Formula & Symmetry & Method & Hydrostatic bulk modulus [GPa] \\
\hline
AgSc(CO3)2 & C2/c & r2SCAN & 69.2 \\
BaLaIn & P4/nmm & r2SCAN & 23.5 \\
Co2VGa & Fm-3m & r2SCAN & 211 \\
strontium molybdenum trioxide & P21/m & r²SCAN+U & 176 \\